Computed values

| formula | symmetry | method | result |
|---|---|---|---|
| CdPSeS2 | C2/m | optB88-vdW | volume of the unit cell (Z = 4) 476.2 Å³; volume per atom 23.81 Å³ |
| zinc blende SrTe | - | DFT-PBEsol | volume of the unit cell 399.1 Å³; number of formula units Z 4 |
| beta-Ga$_2$Se$_3$ | - | PET-OMat-S (machine-learned potential) | volume of the unit cell (20 atoms) 524.4 Å³; volume per atom 26.22 Å³ |
| Pd$_2$InTi | P4/mmm | DFT-PBEsol | volume of the unit cell (Z = 1) 65.45 Å³ |
| Ac$_3$ScRh$_2$O$_9$ | P$\bar{3}$m1 | DFT-r2SCAN | volume of the unit cell 196.8 Å³; number of atoms in the cell 15 |
| CaFeGe$_2$O$_6$ | C2/c | DFT-PBEsol | volume of the unit cell (Z = 4) 473.9 Å³ |
| W$_3$Ta$_8$Mo | Immm | N12 | volume of the unit cell (24 atoms) 405.3 Å³ |
| MoPt | Pmma | DFT-HSE06 | volume of the unit cell (4 atoms) 59.60 Å³ |
| MoMnSb$_2$ | P6$_3$/m | r2SCAN+rVV10 | volume of the unit cell 620.6 Å³; number of formula units Z 6 |
| ErCoH$_6$ | R$\bar{3}$m | DFT-r2SCAN | volume of the unit cell (hexagonal axes) 170.6 Å³; number of atoms in the cell 24 |
| LiNbO3 | Pm-3m | AM05 | volume of the unit cell 60.90 Å³; number of atoms in the cell 5 |
| PdCoO$_2$ delafossite | - | TM | volume of the unit cell (hexagonal axes, Z = 3) 123.6 Å³ |
| YBiS$_2$Se | P2/m | HSE06+D3(BJ) | volume of the unit cell (Z = 2) 254.8 Å³ |
| Ti2Ir5Si | Pbam | DFT-r2SCAN | volume of the unit cell (16 atoms) 224.3 Å³ |
| TaNbN | P4/nmm | DFT (LDA) | volume of the unit cell 76.48 Å³; number of formula units Z 2 |
| K2PtI6 | Fm-3m | r2SCAN+rVV10 | volume of the unit cell (36 atoms) 1368 Å³ |